Computed values

Calculations on Fe₃Ni₆Rh in No. 11 with DFT-r2SCAN yield a cell volume of 227.0 Å³ and a number of atoms in the cell of 20.